Task: estimate the r²SCAN result for cubic elpasolite Cs2NaYF6.
Answer: density 4.44 g/cm³, energy above competing phases -29 meV/atom and cohesive energy 4.79 eV/atom

Q: What does GGA-PBE give for Ta2RuCu (I4/mmm)?
A: The volume is 16 Å³/atom.

Task: estimate the MS2 result for Li3Sb (Fm-3m) (-0.8% biaxial strain in the (001) plane).
Answer: hole mass (harmonic mean over directions) 0.294 m_e, energy relative to the unstrained cell 0.315 meV/atom and mean in-plane stress, positive in tension -0.361 GPa

Q: What does r²SCAN+D4 give for Ta2BSe2 (R-3m)?
A: The density is 9.81 g/cm³, the energy above competing phases is 12 meV/atom and the states at Fermi level is 0.30 per eV per atom.

Q: What does r²SCAN+rVV10 give for NaAu3HfSe4 (P-43m)?
A: The density is 7.80 g/cm³, the energy above competing phases is 185 meV/atom and the cohesive energy is 3.95 eV/atom.

Q: What does r²SCAN+rVV10 give for PtSeS (Pca2_1)?
A: The calculated band gap is 1.2 eV.

Task: estimate the r²SCAN result for ferroelectric KH2PO4.
Answer: electronic permittivity 2.24, lowest optical vibration at Γ 95 cm⁻¹, highest vibration at Γ, with the longitudinal shift 2645 cm⁻¹ and mean frequency of the polar vibrations 175 cm⁻¹
As measured, KH2PO4 (I-42d) has an electronic permittivity of 2.28 (single crystal, at 500 nm, in the basal plane, square of index near 500 nm, not long-wavelength limit).

Q: What does r²SCAN+rVV10 give for CsMnAuSe2 (Cmme)?
A: The volume is 28 Å³/atom.

Q: What does r²SCAN give for NaLiI2 (I-42d)?
A: The static dielectric constant is 4.

Q: What does r²SCAN give for MnPd3O8 (R-3m)?
A: The volume is 12 Å³/atom.

Q: What does PET-MAD, harmonic, on a structure that the potential relaxed and DFT didn't give for Li8SrSi (R-3m) (element: Sr)?
A: The root-mean-square displacement of Sr along one axis at 298 K by a learned potential is 0.162 Å.

Task: estimate the GGA-PBE result for KNO3 (I4cm).
Answer: density 2.20 g/cm³, energy above competing phases 25 meV/atom and cohesive energy 4.09 eV/atom
In the lab, KNO3 (Pnma) shows a cohesive energy of 1804.1 kJ/mol, or 3.7396 eV per atom (298 K). In the lab, KNO3 (niter, orthorhombic, Pnma) shows a density of 2.1 g/cm³.